{"formula": "Ni3S4 (spinel, Fd-3m, 56 atoms per cell)", "source": "experimental", "unit cell volume": "862.8 Å³, or 15.41 Å³ per atom"}
{"formula": "Sm3Ru4Ge13 (Pr3Rh4Sn13 type, Pm-3n, Z = 2)", "source": "experimental", "unit cell volume": "733.4 Å³, or 18.33 Å³ per atom"}